Computed values

| Formula | Space group | Case | Theory | Remark | Result |
|---|---|---|---|---|---|
| Pu2MnSi2 | C2/m | - | r2SCAN meta-GGA | - | plutonium 6d density of states at the Fermi energy per eV per plutonium atom 0.30; plutonium 5f density of states at the Fermi energy per eV per plutonium atom 1.25; manganese 3d density of states at the Fermi energy per eV per manganese atom 0.29; silicon 3p density of states at the Fermi energy per eV per silicon atom 0.19 |
| K6InSn2 | R-3m | - | r2SCAN meta-GGA | - | interband ε2 averaged over 800–2500 nm 10 |
| AgZn2GaSe4 | I-42m | Se vacancy, in the growth that favours it most | r2SCAN with HSE06 band edges | - | E_form at the VBM (q = +2) 0.73 eV; E_form at the VBM (q = 0) 2.15 eV; E_form at the VBM (q = -1) 4.07 eV; E_form at the VBM (q = -2) 6.06 eV |
| Hf4MnSb2 | I4/mcm | - | r2SCAN meta-GGA | - | mean atomic volume 22.1 Å^3/atom |
| Y2ScAlO | P4/mmm | - | r2SCAN meta-GGA | - | R(450 nm) 51 %; R(550 nm) 60 %; R(633 nm) 59 %; R(650 nm) 58 % |
| Y2AuSi | P2_1/m | - | r2SCAN meta-GGA | - | interband ε2 averaged over 800–2500 nm 19 |
| TaV2W3Mo6 | Cmmm | - | r2SCAN meta-GGA | - | Ta 5d orbital occupancy per atom 4.0; occupied Ta 5d band center relative to the Fermi level -2.18 eV; V 3d orbital occupancy per atom 3.9; occupied V 3d band center relative to the Fermi level -1.51 eV; W 5d orbital occupancy per atom 4.9; occupied W 5d band center relative to the Fermi level -2.99 eV |
| YAlTeO6 | P-31c | V_Y center | r2SCAN with HSE06 band edges | - | photoluminescence linewidth at 300 K for recombination of a conduction-band electron with the defect in charge state -2 0.77 eV |
| lead hydroxychloride | Pnma | - | r2SCAN meta-GGA | - | Vzz at the Pb nucleus 17.2 ×10²¹ V/m²; EFG asymmetry parameter η at the Pb site 0.63; Vzz at the O nucleus 10.4 ×10²¹ V/m²; EFG asymmetry parameter η at the O site 0.04; O quadrupolar coupling constant CQ (absolute value) 6.46 MHz; position of the highest-frequency peak in the oxygen NQR spectrum 1.94 MHz |
| SrCaSnO4 | Pmc2_1 | - | r2SCAN meta-GGA | - | mean atomic volume 13.9 Å^3/atom |
| Al0.45Si0.42La0.13O0.98N0.48 glass | - | - | r2SCAN meta-GGA | a learned potential made the glass | energy of formation -2.452 eV per atom |
| La3Mg3Au2In | P-62m | - | r2SCAN meta-GGA | - | B0 55 GPa |
| Al6As5Sb | P3m1 | - | MACE-MPA-0+D3(BJ) (machine-learned potential) | - | Hill-averaged shear modulus GH 32.96 GPa; Hill-averaged Young's modulus 87.46 GPa; elastic stiffness coefficient c11 135.6 GPa; elastic stiffness coefficient c12 61.33 GPa; elastic stiffness coefficient c13 54.53 GPa; elastic stiffness coefficient c33 145.7 GPa |
| LaNiCuP2 | I-4m2 | - | r2SCAN meta-GGA | - | spectral extent of optical hyperbolicity 0.00 eV; interband ε2 averaged over 800–2500 nm 31 |
| RbOH·H2O | Cmc2_1 | F_O center, 4a site (0, 0.16, 0.49), most favorable growth conditions for the defect | r2SCAN with HSE06 band edges | - | E_form at the VBM (q = +1) -2.72 eV; E_form at the VBM (q = -1) 5.26 eV |
| TlNiRu2O8 | C2/m | - | r2SCAN+U | - | average atomic basin volume of thallium from Bader analysis 27.8 Å^3; average atomic basin volume of nickel from Bader analysis 8.4 Å^3; average atomic basin volume of ruthenium from Bader analysis 12.2 Å^3; average atomic basin volume of oxygen from Bader analysis 15.4 Å^3 |
| In3Ga2AlAs6 | Pm | Sn_As center (site 4 of 6), 1 out of 24 | HSE06 hybrid DFT | - | computed gap between the highest occupied and lowest unoccupied levels 0.000 eV |
| Ta2AuC | P6_3/mmc | - | r2SCAN meta-GGA | - | Vzz at the Ta nucleus 6.25 ×10²¹ V/m²; EFG asymmetry parameter η at the Ta site 0.00; Ta quadrupolar coupling constant CQ (absolute value) 479 MHz; position of the highest-frequency peak in the tantalum NQR spectrum 103 MHz |
| Ca2AgSn2 | C2/m | - | r2SCAN meta-GGA | - | enthalpy of formation -0.63 eV per atom |
| I4/mmm In(110) on Pm-3m ErMg(100) | - | - | r2SCAN+rVV10 | - | work of separation 2.34 J/m2; minimum distance across the interface d_min 3.03 angstrom; work function difference (film minus the substrate) 0.984 eV |
| Fe7AlB6 | Amm2 | - | r2SCAN meta-GGA | - | enthalpy of formation -0.18 eV per atom |
| ScMgGe2 | P4/mmm | - | r2SCAN meta-GGA | - | average atomic basin volume of scandium from Bader analysis 11.9 Å^3; average atomic basin volume of magnesium from Bader analysis 6.4 Å^3; average atomic basin volume of germanium from Bader analysis 27.7 Å^3 |
| RbLi2AsCl6 | R-3 | - | DD-RSH-CAM | - | computed minimum direct energy gap 5.910 eV |
| CoSc3O6 | R-3 | - | r2SCAN meta-GGA | - | mean atomic volume 11.0 Å^3/atom |
| amorphous SrTiO3 | - | Ge on Ti's site, mean over sites | HSE06 hybrid DFT | this method failed its lab check; a learned potential made the glass; only 1 of 6 sites gave a value | effective correlation energy U_eff at q = -1 -1.14 eV |
| diamond-cubic germanium | Fd-3m | B_Ge-As_Ge complex | HSE06 hybrid DFT | - | Eb (EF at the VBM, energy released on pairing) 0.23 eV; Eb (EF at midgap, energy released on pairing) 0.23 eV; Eb (EF at the CBM, energy released on pairing) 0.23 eV; Eb (neutral pair from neutral constituents, energy released on pairing) 0.98 eV |
| YSCl | Pmmn | - | r2SCAN+rVV10 | - | effective mass of electrons in the layer plane 0.95 m0; DOS effective mass md* of the conduction band 1.4 m0; effective density of states for electrons at T = 300 K 4.3e+19 cm^-3; energy difference between the first and second conduction bands 0.04 eV; hole effective mass 0.62 m0; in-plane hole effective mass m*h,∥ 0.41 m0 |
| LaMg2ZnP3 | P6_3/mmc | - | r2SCAN meta-GGA | - | enthalpy of formation -1.00 eV per atom |
| B3N3H3Br3 | Pnma | - | r2SCAN+rVV10 | - | lattice vibrational free energy at 50 K 155 meV atom⁻¹; lattice vibrational free energy at 100 K 152 meV atom⁻¹; lattice vibrational free energy at 200 K 140 meV atom⁻¹; lattice vibrational free energy at 298 K 123 meV atom⁻¹; lattice vibrational free energy at 600 K 44 meV atom⁻¹; lattice vibrational free energy at 1000 K -103 meV atom⁻¹ |
| BaYMg2Au4 | R-3m | - | r2SCAN meta-GGA | - | plasma energy 4.34 eV; rms Fermi velocity ⟨v_F²⟩^(1/2) 5.77 ×10⁵ m/s; ρ0λ product 16.4 ×10⁻¹⁶ Ω m²; plasma frequency along the direction where it is lowest 2.79 eV; maximum plasma frequency 4.94 eV; resistivity–mean free path product along the best axis 13.2 ×10⁻¹⁶ Ω m² |
| BaMg3La2 | P4/mmm | -4.5% uniaxial strain along [110], other dimensions held | HSE06 hybrid DFT | - | lowest optical phonon frequency at Γ (imaginary shown as negative) 55.95 cm^-1 |
| silicon | C2/m | - | r2SCAN meta-GGA | - | average atomic basin volume of silicon from Bader analysis 21.0 Å^3 |